Computed values

Na2CrF8 (space group C2/m) | r²SCAN | m_e* (DOS): 16 m_0 | spacing of the two lowest conduction bands in the spin channel of the CBM: 0.01 eV | effective hole mass: 21 m_0 | valence band DOS mass: 14 m_0 | valence-band effective DOS at 300 K: 1.3e+21 per cm³
FePdO4 (space group I41md) | r2SCAN+U (remark: may be too low, without LO-TO splitting) | maximum phonon wavenumber: 700 cm^-1
CsRb3Lu4O8 (space group R-3m) | r2SCAN+U ΔSCF, scaled to measurement | est. first 4f-to-5d transition energy of Ce(III) in absorption: 2.09 eV
SrMg2PAs (space group P3m1) | PBEsol | low-frequency dielectric constant: 14.6
Ba2BiInS5 (space group Cmc21), absolute temperature 300 K | r2SCAN+rVV10 | intragranular κ_lat along the a axis (grain size 100 nm): 2.2 W/(m K) | b-axis lattice thermal conductivity of a single 100 nm grain: 0.69 W/(m K) | intragranular κ_lat along the c axis (grain size 100 nm): 0.83 W/(m K)
SrPrCuTe3 (space group Cmcm) | r2SCAN+rVV10 | hole eff. mass (c direction): 0.33 m_0 | hole effective mass along a: 0.79 m_0 | hole effective mass along the b axis: 1.3 m_0
PbCu2GeS4 (space group I-42m) | r²SCAN | mean atomic volume: 21.0 Å³/atom
MgB2C2 (space group Cmce) | r²SCAN | Mg root mean square displacement (1D RMSD) at 298 K: 0.080 angstrom | B root mean square displacement (1D RMSD) at 298 K: 0.062 angstrom | C root mean square displacement (1D RMSD) at 298 K: 0.064 angstrom
KTb2CuS4 (space group Cmcm) | HSE06 (remark: 4f levels left out) | calculated minimum direct band gap: 2.00 eV
ZnMnIn2O6 (space group R3) | r2SCAN+U shifted to the HSE06 gap | ordinary refractive index at 589 nm: 2.36 | refractive index at 589 nm for light polarized along c: 2.32
Mn2RuAl (space group F-43m) | r2SCAN+DMFT at 600 K with a fixed double counting | relative DMFT spectral weight of the magnetic ions at the poorer gap edge (taken as 0 for no gap or a gap set by a wide band): 0.00 %
CsAgLaBr6 (space group C2) | r2SCAN+rVV10 | barycentre of the filled part of the La 4f band referenced to the valence band edge E_v: -1.23 eV | 4p-projected electron count per Br site in the occupied bands: 5.5 | barycentre of the filled part of the Br 4p band referenced to the valence band edge E_v: -1.64 eV